tetragonal YSnOSe2 in P4/nmm, No. 129
functional: r²SCAN+rVV10
E_hull: 34 meV atom⁻¹
atomization energy per atom: 5.14 eV/atom
density of states at the Fermi level: 0.12 per eV per atom
bare Sommerfeld coefficient: 1.40 mJ/(mol K²)
ρ: 5.70 g cm⁻³
heat of formation with spin-orbit effects included: -1.926 eV/atom